Simulation summary

r²SCAN+rVV10 gives ZrLiHTeO₆ in P1, #1 a volume of the conventional unit cell of 106.6 Å³, a number of atoms in the cell of 10 and a volume per atom of 10.66 Å³.

DFT-PBE gives CsCuO in Cmcm a cell volume V of 328.6 Å³ and a number of formula units Z of 4.

r²SCAN+rVV10 predicts that Tl₂O (dithallium oxide) in R3̄m, #166 has a unit-cell volume (hexagonal axes) of 406.8 Å³ and a number of atoms in the cell of 18.

MACE-MPA-0 (machine-learned potential) gives wurtzite SiGe in P63mc a unit cell volume of 87.49 Å³ and a number of formula units Z of 2.

r²SCAN+U predicts that FeCdK₂F₆ in I4/mmm, #139 has a unit-cell volume (20 atoms) of 307.6 Å³.

DFT-PBE predicts that NbTiSr₂O₆ in P4/mmm, #123 has a unit cell volume (Z = 1) of 128.5 Å³ and a volume per atom of 12.85 Å³.

AM05 predicts that Cd₄STe₃ in I4̄2m, #121 has a volume of the conventional unit cell of 511.7 Å³ and a number of formula units Z of 2.

Stillinger-Weber (force field) gives Zn₂STe in R3m, #160 a cell volume (hexagonal axes, 36 atoms) of 870.2 Å³ and a volume per atom of 24.17 Å³.